Task: estimate the optB86b-vdW result for FeGeSi in Cmmm, orthorhombic (remark: another spin order may be lower).
Answer: magnetic moment per formula unit 0.97 μB

Q: What does DFT-r2SCAN give for A-site-ordered perovskite ThMn<sub>4</sub>Cu<sub>3</sub>O<sub>12</sub>?
A: The net moment per formula unit is 11.0 μB.

Task: estimate the DFT-HSE06 result for lithium perchlorate (LiClO<sub>4</sub>) in Pnma, orthorhombic.
Answer: magnetic moment per formula unit 0.00 μB

Q: What does r²SCAN+U give for KCeCdBr6 in P-31c?
A: The total spin moment is 1.00 μB per formula unit.

Q: What does DFT-r2SCAN give for Al<sub>3</sub>Zr<sub>2</sub>Sc<sub>3</sub> in Immm, orthorhombic?
A: The M<sub>tot</sub> per f.u. is 0.00 μB.

Task: estimate the DFT-r2SCAN result for MnHf2TaN5 in C2/m.
Answer: net magnetic moment 0.00 μB/formula unit

Task: estimate the DFT-r2SCAN result for Pd<sub>2</sub>Fe<sub>5</sub>Cr in I4/mmm, tetragonal (remark: doubtful; another spin order may be lower).
Answer: net magnetic moment 9.84 μB per formula unit

Q: What does r²SCAN+rVV10 give for Rh<sub>2</sub>PtMnSe<sub>6</sub> in R-3, rhombohedral?
A: The total spin moment per formula unit is 0.00 μB.

Task: estimate the r²SCAN+U result for MgSc2O4 in P-1.
Answer: total magnetic moment 0.00 μB/formula unit

Task: estimate the DFT-r2SCAN result for lithium aluminum oxide (LiAlO<sub>2</sub>) in I-42d, tetragonal.
Answer: net moment per formula unit 0.00 μB

Task: estimate the DFT-r2SCAN result for lanthanum nitride (LaN) in R3m, rhombohedral.
Answer: magnetic moment 0.00 μB/formula unit

Q: What does DFT-r2SCAN give for Ga<sub>9</sub>Co<sub>3</sub>Gd<sub>2</sub> in Cmcm, orthorhombic?
A: The magnetic moment is 0.00 μB/formula unit.

Q: What does WC give for Fe2Ni in P-3m1?
A: The net magnetic moment is 5.73 μB per formula unit.

Q: What does BLYP give for AlTiP<sub>2</sub> in P-4m2, tetragonal (remark: another spin order may be lower)?
A: The magnetic moment is 0.81 μB/formula unit.

Task: estimate the r²SCAN+rVV10 result for TiCoLa<sub>2</sub>S<sub>5</sub> in P4mm, tetragonal.
Answer: total magnetic moment per formula unit 0.00 μB

Task: estimate the PBEsol+SOC result for CoFe<sub>3</sub>Hf<sub>4</sub> in Pmmm, orthorhombic (remark: another spin order may be lower).
Answer: total spin moment per formula unit 1.02 μB